Computed values

With DFT-HSE06, we obtain for melt-quenched amorphous Ge–Sb–Te (23 at.% Ge, 17 at.% Sb and 60 at.% Te) (remark: a learned potential made the glass) a calculated band gap (tail states excluded) of 1.211 eV.
With TM, we obtain for the (001) surface of Ag3In (Pmmn) (15.3 Å film) a work function φ of 4.28 eV.
Calculations on La4IrSn (C2/c) with DFT-r2SCAN yield an intraband plasma frequency of 2.02 eV, a √⟨v_F²⟩ of 2.44 ×10⁵ m/s, a bulk resistivity × electron mean free path of 32.2 ×10⁻¹⁶ Ω m², a min. plasma freq. of 1.34 eV, a largest intraband plasma frequency of 2.66 eV and a resistivity × MFP along the best axis of 20.8 ×10⁻¹⁶ Ω m².
With DFT-r2SCAN, we obtain for Ba3GaSn2O9 (P-3m1) a Sn 5s orbital occupancy per atom of 0.6, an occupied Sn 5s band centre relative to EF of -6.54 eV, a Sn 5p orbital occupancy per atom of 0.9, an occupied Sn 5p band centre relative to EF of -3.78 eV, an O 2p orbital occupancy per atom of 5.1 and an occupied O 2p band centre relative to EF of -1.63 eV.
Calculations on tetragonal Fr2ScBr5 (P4/mmm) with r2SCAN+rVV10 yield a mn* parallel to the (001) plane of 15 m0 and a conduction-band effective mass along c of 1.3 m0.
With DFT-r2SCAN, we obtain for orthorhombic BaAuGe2 (Cmcm) a Ge 4p orbital occupancy per atom of 3.1 and an occupied Ge 4p band centre relative to EF of -2.73 eV.
Calculations on tetragonal Zr2Pt2Au (P4/mbm) with DFT-r2SCAN yield a Fermi-level density of states of 0.61 per eV per atom.
Calculations on triclinic Mo9Ni7P6 (P-1) with DFT-r2SCAN yield a cell volume per atom of 12.6 Å3/atom.
With DFT-r2SCAN, we obtain for monoclinic Pd8Ga2Bi (C2/m) (on the lattice of Pd8Si2Bi) an average nearest-neighbour interatomic distance of 2.534 Å and an avg. NN distance at the Ga site (9 neighbors) of 2.550 Å.
With r2SCAN+SOC, we obtain for free holes in monoclinic Pb2TeO5 (C2/c) an absolute Seebeck coefficient S(T = 900 K) at doping level N = 1e+18 cm⁻³ of 788 μV/K, an absolute Seebeck coefficient S(T = 900 K) at doping level N = 1e+19 cm⁻³ of 590 μV/K, an absolute Seebeck coefficient S(T = 900 K) at doping level N = 1e+20 cm⁻³ of 392 μV/K and an absolute Seebeck coefficient S(T = 900 K) at doping level N = 1e+21 cm⁻³ of 198 μV/K.
With HSE06+SOC, we obtain for electrons in AuO (C2/c) a (PF/τ)_max (300 K) of 17 ×10¹⁰ W/(m K² s), a (PF/τ)_max (600 K) of 34 ×10¹⁰ W/(m K² s) and a (PF/τ)_max (900 K) of 51 ×10¹⁰ W/(m K² s).
With DFT-r2SCAN, we obtain for La2Ag2Ga (C2/m) an orbital-resolved DOS at EF for La 5d (eV⁻¹ per La atom) of 1.16, an orbital-resolved DOS at EF for La 4f (eV⁻¹ per La atom) of 0.13, an orbital-resolved DOS at EF for Ag 4d (eV⁻¹ per Ag atom) of 0.071, an orbital-resolved DOS at EF for Ga 4s (eV⁻¹ per Ga atom) of 0.029 and an orbital-resolved DOS at EF for Ga 4p (eV⁻¹ per Ga atom) of 1.05.
Calculations on tetragonal Gd2ReO5 (P4/n) with DFT-HSE06 yield a calculated lowest direct bandgap of 2.05 eV.
With r2SCAN+rVV10, we obtain for I-42d ZnSnP2(110) on P-4m2 HgCdTe2(100) [zincblende (110)] a shortest distance across the interface of 2.43 Å.
With HSE06+SOC, we obtain for free holes in monoclinic K2TiHF7 (P21/m) (remark: The holes are so heavy that they may hop rather than move in bands, which the calculation assumes) an absolute Seebeck coefficient S(T = 300 K) at doping level N = 1e+18 cm⁻³ of 858 μV/K, an absolute Seebeck coefficient S(T = 300 K) at doping level N = 1e+19 cm⁻³ of 659 μV/K, an absolute Seebeck coefficient S(T = 300 K) at doping level N = 1e+20 cm⁻³ of 461 μV/K and an absolute Seebeck coefficient S(T = 300 K) at doping level N = 1e+21 cm⁻³ of 260 μV/K.
Calculations on rhombohedral ordered VSi0.75Ge0.25 (R3) with PET-OMAD-S (machine-learned potential) yield a lowest optical phonon frequency at Γ (imaginary shown as negative) of 143.4 1/cm.
With MACE-MPA-0 (machine-learned potential), we obtain for tetragonal ZrPd2Ag (I4/mmm) a stiffness matrix element C44 of 88.00 GPa, a Poisson's ratio (Voigt–Reuss–Hill average) of 0.330, an aggregate compressional wave velocity VP of 4.788 km s⁻¹, a vt (polycrystal) of 2.411 km s⁻¹ and an elastic-constant Debye temperature TD of 312.4 K.
Calculations on trigonal Sc2CH2 (P-3m1) with DFT-r2SCAN yield an electric field gradient Vzz at Sc of 0.66 ×10²¹ V/m², an EFG asymmetry parameter η at the Sc site of 0.00, a size of the Sc NMR quadrupolar coupling CQ of 3.51 MHz, a highest nuclear quadrupole resonance frequency of scandium of 0.752 MHz, an electric field gradient Vzz at C of 0.65 ×10²¹ V/m² and an EFG asymmetry parameter η at the C site of 0.00.
With DFT-r2SCAN, we obtain for tetragonal ThRuAsN (P4/nmm) an electric field gradient Vzz at N of 0.59 ×10²¹ V/m², an EFG asymmetry parameter η at the N site of 0.00, a size of the N NMR quadrupolar coupling CQ of 0.293 MHz and a highest nuclear quadrupole resonance frequency of nitrogen of 0.220 MHz.
Calculations on hexagonal Zr2MnFe3 (20-23) (P63/mmc) with DFT-r2SCAN yield an E_surf of 2.35 J/m².
With DFT-r2SCAN, we obtain for tetragonal Pd4Al (I4/m) a vF (rms) of 5.55 10⁵ m/s, an a-axis plasma frequency of 4.79 eV, an ωp (E ∥ b) of 4.79 eV and an ωp (E ∥ c) of 4.26 eV.
With r2SCAN with HSE06 band edges, we obtain for a Si-on-In antisite defect in monoclinic indium disilicate (In2Si2O7) (C2/m) (remark: further charges may be stable) an emission linewidth at 300 K for hole capture by the 0 charge state of 0.73 eV.
With r2SCAN+SOC, we obtain for monoclinic ordered GeSe0.2S0.8 (C2/m) (remark: The undoped crystal's own electrons and holes change the coefficient by 10 μV/K or more up to 10¹⁸ per cm³ at 300 K, up to 10¹⁹ at 600 K and up to 10¹⁹ at 900 K, and the second set's often at heavier doping and lower temperature too. Those values hang on the gap, and on giving electrons and holes the same relaxation time. r2SCAN usually makes a gap too narrow. HSE06 gives these bands a gap of 0.14 eV) an intrinsic Seebeck coefficient at 300 K of 45 μV/K, an intrinsic Seebeck coefficient at 600 K of 42 μV/K and an intrinsic Seebeck coefficient at 900 K of 39 μV/K.
With r2SCAN+rVV10, we obtain for monoclinic PtBi5 (Cm) a Fermi-level density of states of 0.35 per eV per atom.